Calculated properties

| Compound | Functional | Remark | Result |
|---|---|---|---|
| Mg0.25Zn0.75O/ZnO on GaN(10−10) | HSE06 + spin-orbit coupling | - | electron barrier from the first layer into the second -0.318 eV; calculated first layer's gap 3.03 eV; calculated second layer's gap 2.47 eV |
| Si0.75Ge0.125Sn0.125/Ge0.1875Si0.8125 heterojunction grown on Si0.75Ge0.25(001) | HSE06 + spin-orbit coupling | - | electron barrier from the first layer into the second -0.0139 eV; hole barrier from the first layer into the second 0.374 eV; calculated first layer's gap 0.647 eV; calculated second layer's gap 1.01 eV |
| MgS/ZnSe0.625S0.375 heterojunction grown on Hg0.5Zn0.5S(001) | HSE06 + spin-orbit coupling | - | electron barrier from the first layer into the second -0.550 eV; hole barrier from the first layer into the second -1.479 eV; calculated first layer's gap 4.543 eV; calculated second layer's gap 2.514 eV |
| In0.3125Al0.5Ga0.1875As0.1875P0.8125/GaAs on GaAs(001) | HSE06 + spin-orbit coupling | - | electron barrier from the first layer into the second -0.135 eV; hole barrier from the first layer into the second -0.635 eV; calculated first layer's gap 2.07 eV; calculated second layer's gap 1.30 eV |
| Zn0.875Mg0.125Se/MgS on GaAs(110) | HSE06 + spin-orbit coupling | - | electron barrier from the first layer into the second 0.586 eV; hole barrier from the first layer into the second 1.521 eV; calculated first layer's gap 2.425 eV; calculated second layer's gap 4.532 eV |
| GaSb/MgTe0.75S0.25 heterojunction grown on GaSb(110) | HSE06 + spin-orbit coupling | this method failed a lab check: barrier for electrons | electron barrier from the first layer into the second 0.594 eV |
| K0.5Ag0.5TaO3/Ca0.5Pb0.5Sn0.25Ti0.75O3 on KTaO3(001) | a dielectric-dependent hybrid + spin-orbit coupling | this method failed a lab check: barrier for electrons | electron barrier from the first layer into the second -0.124 eV |
| AlSb/Al0.875Ga0.125Sb on GaSb(001) | HSE06 + spin-orbit coupling | - | electron barrier from the first layer into the second -0.003 eV; hole barrier from the first layer into the second -0.059 eV; calculated first layer's gap 1.456 eV; calculated second layer's gap 1.394 eV |
| In0.0625Al0.9375P/Al0.3125Ga0.6875P0.625Sb0.375 on GaAs(001) | HSE06 + spin-orbit coupling | - | electron barrier from the first layer into the second 0.541 eV; hole barrier from the first layer into the second -1.045 eV; calculated first layer's gap 1.919 eV; calculated second layer's gap 1.415 eV |
| Sr0.5Pb0.5Zr0.75Ti0.25O3/PbSn0.5Ti0.5O3 on PbSn0.5Ti0.5O3(001) | a dielectric-dependent hybrid + spin-orbit coupling | this method failed a lab check: barrier for electrons | electron barrier from the first layer into the second -0.354 eV |
| Al0.4375In0.5625As/GaSb0.125As0.875 heterojunction grown on InP(001) | HSE06 + spin-orbit coupling | - | electron barrier from the first layer into the second -0.233 eV; hole barrier from the first layer into the second -0.491 eV; calculated first layer's gap 1.29 eV; calculated second layer's gap 0.569 eV |
| AlSb0.4375As0.5625/MgTe0.375S0.625 heterojunction grown on Hg0.5Cd0.5S(110) | HSE06 + spin-orbit coupling | this method failed a lab check: barrier for electrons | electron barrier from the first layer into the second 0.0559 eV |
| KNbO3/LaGaO3 heterojunction grown on KNbO3(001) | a dielectric-dependent hybrid + spin-orbit coupling | this method failed a lab check: barrier for electrons | electron barrier from the first layer into the second 2.402 eV |
| Cd0.375Mg0.625Te/Zn0.3125Mg0.6875Te on CdTe(001) | HSE06 + spin-orbit coupling | - | electron barrier from the first layer into the second 0.197 eV; hole barrier from the first layer into the second -0.029 eV; calculated first layer's gap 2.219 eV; calculated second layer's gap 2.386 eV |
| Al0.875In0.125N/Ga0.25Al0.75N heterojunction grown on AlN(0001) | HSE06 + spin-orbit coupling | - | electron barrier from the first layer into the second 0.367 eV; calculated first layer's gap 4.462 eV; calculated second layer's gap 5.042 eV |
| Mg0.875Hg0.125Te/CdTe0.75S0.25 heterojunction grown on CdTe(110) | HSE06 + spin-orbit coupling | - | electron barrier from the first layer into the second -1.076 eV; hole barrier from the first layer into the second -0.390 eV; calculated first layer's gap 2.427 eV; calculated second layer's gap 0.961 eV |
| GaSb/In0.875Ga0.125As0.5Sb0.5 heterojunction grown on GaSb(001) | HSE06 + spin-orbit coupling | - | electron barrier from the first layer into the second -0.589 eV; hole barrier from the first layer into the second 0.122 eV; calculated first layer's gap 0.589 eV; calculated second layer's gap 0.122 eV |
| β-Ga1.75In0.25O3/β-In0.25Al0.75GaO3 heterojunction grown on β-In0.25Al0.75GaO3(001) | a dielectric-dependent hybrid + spin-orbit coupling | - | electron barrier from the first layer into the second 0.597 eV; calculated first layer's gap 4.863 eV; calculated second layer's gap 5.496 eV |
| Si0.65625Ge0.34375/Si0.90625Ge0.09375 on Si(001) | HSE06 + spin-orbit coupling | - | electron barrier from the first layer into the second -0.088 eV; hole barrier from the first layer into the second 0.258 eV; calculated first layer's gap 0.875 eV; calculated second layer's gap 1.046 eV |
| InAs0.5P0.5/In0.875Ga0.125P on InP(001) | HSE06 + spin-orbit coupling | - | electron barrier from the first layer into the second 0.238 eV; hole barrier from the first layer into the second 0.273 eV; calculated first layer's gap 0.834 eV; calculated second layer's gap 1.345 eV |
| In0.25Al0.75As/In0.8125Al0.1875As0.75P0.25 on InP(001) | HSE06 + spin-orbit coupling | - | electron barrier from the first layer into the second -0.609 eV; hole barrier from the first layer into the second -0.158 eV; calculated first layer's gap 1.753 eV; calculated second layer's gap 0.986 eV |
| Ga0.9375In0.0625N/Ga0.4375Al0.5625N heterojunction grown on ZnO(0001) | HSE06 + spin-orbit coupling | - | electron barrier from the first layer into the second 0.789 eV; calculated first layer's gap 2.900 eV; calculated second layer's gap 3.953 eV |
| Si0.65625Ge0.34375/Si0.875Ge0.125 on Si(001) | HSE06 + spin-orbit coupling | - | electron barrier from the first layer into the second -0.0803 eV; hole barrier from the first layer into the second 0.227 eV; calculated first layer's gap 0.875 eV; calculated second layer's gap 1.02 eV |
| AlSb0.1875P0.8125/Al0.5625In0.4375P heterojunction grown on GaAs(001) | HSE06 + spin-orbit coupling | - | electron barrier from the first layer into the second 0.259 eV; hole barrier from the first layer into the second 0.396 eV; calculated first layer's gap 1.522 eV; calculated second layer's gap 2.177 eV |
| ZnO/Mg0.375Cd0.0625Zn0.5625O heterojunction grown on ZnO(0001) | HSE06 + spin-orbit coupling | - | electron barrier from the first layer into the second 0.307 eV; calculated first layer's gap 2.47 eV; calculated second layer's gap 3.10 eV |
| CdS0.25Se0.5625Te0.1875/MgSe0.875Te0.125 on GaSb(001) | HSE06 + spin-orbit coupling | - | electron barrier from the first layer into the second 1.140 eV; hole barrier from the first layer into the second 0.585 eV; calculated first layer's gap 1.278 eV; calculated second layer's gap 3.004 eV |
| AlAs/AlP0.25As0.75 heterojunction grown on GaAs(001) | HSE06 + spin-orbit coupling | - | electron barrier from the first layer into the second -0.120 eV; hole barrier from the first layer into the second 0.089 eV; calculated first layer's gap 1.971 eV; calculated second layer's gap 1.941 eV |
| In0.5625Ga0.4375As0.0625Sb0.9375/In0.9375Ga0.0625As on InAs0.625Sb0.375(001) | HSE06 + spin-orbit coupling | a layer has next to no gap | electron barrier from the first layer into the second -0.617 eV; hole barrier from the first layer into the second 0.429 eV; calculated first layer's gap 0.175 eV; calculated second layer's gap -0.013 eV |
| GaAs/Zn0.5Hg0.5S heterojunction grown on GaAs(110) | HSE06 + spin-orbit coupling | this method failed a lab check: barrier for electrons | electron barrier from the first layer into the second -0.752 eV |
| In0.125Al0.875As0.875P0.125/AlAs heterojunction grown on GaAs(001) | HSE06 + spin-orbit coupling | - | electron barrier from the first layer into the second -0.0130 eV; hole barrier from the first layer into the second 0.0808 eV; calculated first layer's gap 1.90 eV; calculated second layer's gap 1.97 eV |
| GaAs/Ga0.125In0.875As heterojunction grown on In0.375Al0.625As(001) | HSE06 + spin-orbit coupling | - | electron barrier from the first layer into the second -0.434 eV; hole barrier from the first layer into the second -0.0460 eV; calculated first layer's gap 0.856 eV; calculated second layer's gap 0.376 eV |
| Ge/Si0.46875Ge0.5Sn0.03125 on Ge(001) | HSE06 + spin-orbit coupling | - | electron barrier from the first layer into the second -0.249 eV; hole barrier from the first layer into the second 0.252 eV; calculated first layer's gap 0.716 eV; calculated second layer's gap 0.718 eV |